crystal	space group	method	entropy of lattice vibrations at 50 K [J/(mol K)]	entropy of lattice vibrations at 100 K [J/(mol K)]	entropy of lattice vibrations at 200 K [J/(mol K)]	entropy of lattice vibrations at 298 K [J/(mol K)]	entropy of lattice vibrations at 600 K [J/(mol K)]	entropy of lattice vibrations at 1000 K [J/(mol K)]
Ag2Cr2S6Ti	P-31m	r²SCAN	53	126	256	352	535	672
AlBaHSi	P3m1	r²SCAN	10.4	31.6	68.4	95.6	152.4	199.2
Ag5Cr2F12	C2/m	r2SCAN+U	86	215	428	583	891	1127
B12Hf	Fm-3m	r²SCAN	9	29	77	130	281	425
Co3F8Ni	P1	r2SCAN+U	25	86	210	306	498	647
GeMoO6Sn	P42nm	r²SCAN	5.4	27.9	89.1	146.7	279.0	387.0
O2Sm2Te	I4/mmm	r²SCAN	20.0	55.5	110.5	151.5	231.5	294.0
Li4O4Pb	Cmcm	r²SCAN	10.8	34.2	93.6	152.1	284.4	393.3